DFT results

CaIr2AlSi (space group P4/nmm) / r²SCAN / ħω_p 4.27 eV / Fermi velocity vF (rms) 6.35 ×10⁵ m/s / ρ0 × λ 17.7 ×10⁻¹⁶ Ω m² / smallest principal plasma frequency 4.20 eV / plasma frequency along the direction where it is highest 4.41 eV / ρ0λ along the best axis 17.4 ×10⁻¹⁶ Ω m²
Bi2MnF8 (space group C2/m) / r2SCAN+U / antiferromagnetic ordering temperature 1.6 K / molecular-field ordering temperature 7.3 K / paramagnetic Curie–Weiss temperature -8.2 K / magnon bandwidth W 0.77 meV / highest magnon speed 0.44 km s⁻¹
Hf4CoCu3 (space group Pmm2) / GGA-PBEsol / DOS within ~0.2 eV of EF 0.928 states/eV per atom
AcTc2O8I (space group P-3m1) / r²SCAN / energy separation between the two highest valence bands 0.00 eV